First-principles data

r2SCAN+U predicts that monoclinic NiO8S2Sn(100) (C2/m, no. 12) (outermost layer a half layer of O, subsurface O) has an unoccupied surface-state depth (Ec − Ess) of 0.64 eV and an isotropic part of the surface stress tensor (positive for tension) of 0.1 N/m.

r²SCAN gives paracostibite CoSSb (at T = 300 K) a frequency at 50% cumulative lattice thermal conductivity of 67 cm^-1 and a frequency at 90% cumulative lattice thermal conductivity of 132 cm^-1.